| crystal | space group | system | theory | remark | result |
|---|---|---|---|---|---|
| FrMnAtO6 | P312 | - | r²SCAN with spin–orbit coupling | - | magnetocrystalline anisotropy energy per unit volume 0.18 MJ/m³; magnetocrystalline anisotropy (MCA) 0.18 meV per magnetic atom |
| α-ZnP2O6 | - | zinc-site lithium, defect formation energy minimized over growth conditions | r²SCAN with HSE06 band edges | further charges may be stable | energy of formation for net charge 0 with the electron chemical potential at the VBM 1.38 eV; energy of formation for net charge -1 with the electron chemical potential at the VBM 3.07 eV |
| YZr2N3 | P-3m1 | - | PBEsol | - | lowest zone-center optical phonon frequency (negative if imaginary) 144.0 1/cm |
| CdAlRhS4 | P4_122 | - | r2SCAN | - | main component V_zz of the EFG tensor at Cd -0.95 ×10²¹ V/m²; Cd quadrupolar asymmetry parameter η_Q 0.73; main component V_zz of the EFG tensor at Al -0.98 ×10²¹ V/m²; Al quadrupolar asymmetry parameter η_Q 0.02; unsigned quadrupole coupling constant (QCC) of Al 3.48 MHz; highest ν_NQR(Al) 1.04 MHz |
| Pd23CuSb12Te12 | R3 | - | r2SCAN | - | mean atomic volume 21.2 Å³ per atom |
| Ni2MnSnO6 | R3 | - | r²SCAN+U | - | √⟨u²⟩ per Cartesian component for Ni at 0 K 0.038 Å; √⟨u²⟩ per Cartesian component for Mn at 0 K 0.034 Å; √⟨u²⟩ per Cartesian component for Sn at 0 K 0.029 Å; √⟨u²⟩ per Cartesian component for O at 0 K 0.051 Å |
| glassy La0.45Te0.55O1.775 | - | - | r²SCAN+rVV10 | a learned potential made the glass; this method failed its lab check; its conductivities tend to be low | harmonic (Allen-Feldman) thermal conductivity at 600 K 0.554 W/(m K) |
| Y2AuAl | P4/mmm | - | r2SCAN | - | small-sphere absorption in water over the 400–700 nm range 18 μm²/μm³; small-sphere absorption in water over the 700–1350 nm range 6.8 μm²/μm³ |
| LaPt2SnP | P4/nmm | - | PET-OMat-S (machine-learned potential) | - | C11 147.8 GPa; C12 100.1 GPa; C13 96.21 GPa; C33 176.1 GPa; C44 -62.79 GPa |
| Y2RuAl4Ge2 | I4/mmm | - | r2SCAN | - | NN Ru–Al separation 2.48 Å; NN Al–Ge separation 2.84 Å; NN Y–Ge separation 2.98 Å |
| Ta2CrIr | P4/mmm | at 8 GPa | HSEsol | - | lowest zone-center optical phonon frequency (negative if imaginary) 118.4 1/cm |
| Zr8C3O2 | C2/m | - | r2SCAN | - | (ρλ)_max (worst transport axis) 39.2 ×10⁻¹⁶ Ω m² |
| SrCaZnS3 | Cmcm | lattice fixed to that of BaCaZnS3 | r2SCAN | - | average distance from each atom to its closest neighbor 2.566 Å; mean Sr-site bond distance (CN = 6) 3.145 Å |
| Ti2VCu | P4/mmm | - | r2SCAN | - | average local spin moment of vanadium inside atom-centered spheres 1.95 μ_B |
| TaNbAu2 | Pmma | - | r2SCAN | - | CIELAB lightness L* 81; a* -1; CIE b* 2; chroma C* 2 |
| C12H28N6NiO6 | P-1 | - | r²SCAN+rVV10 | - | stiffness coefficient c24 -0.3 GPa; stiffness coefficient c25 0.0 GPa; stiffness coefficient c26 0.9 GPa; stiffness coefficient c34 -4.9 GPa; stiffness coefficient c35 -2.5 GPa; stiffness coefficient c36 -0.3 GPa |
| Zr5Sn3Si | P6_3/mcm | - | r2SCAN | - | B_0 117 GPa |
| Pd2Si(11-21) (P-62m)/HfH2(101) (I4/mmm) interface | - | - | r²SCAN+rVV10 | - | interfacial work of separation 2.53 J/m^2; shortest distance across the interface 1.96 Å; contact potential 1.32 eV |
| Zr3Pd4In2 | P-3m1 | under an applied pressure of 6 GPa | HSE06 | - | N(E) within ~0.2 eV of E_F 0.361 states/eV per atom |
| PrPt2(110) (Fd-3m)/AgAlTe2(101) (I-42d) interface | - | - | r²SCAN+rVV10 | this method failed a lab check: work of separation | interfacial work of separation 1.73 J/m^2 |
| ZnMnF4 | Pnc2 | - | HSE06 | - | size of the largest magnetic moment inside any manganese atomic sphere 4.24 μ_B |
| PtNi3S6 | R3 | - | rVV10 | - | mean atomic volume 16.2 Å³ per atom |
| LiAgIrF6 | C2/c | - | r2SCAN | - | energy above the convex hull 11 meV/atom; cohesive energy 3.80 eV atom⁻¹; density 5.73 g/cm³; formation enthalpy with spin-orbit coupling -1.957 eV atom⁻¹ |
| CsBeCrSe3 | Cmcm | - | r²SCAN+rVV10 | - | mean-field ordering temperature 132 K; energy span of the magnon dispersion 42 meV; lowest magnon velocity 2.1 km s⁻¹ |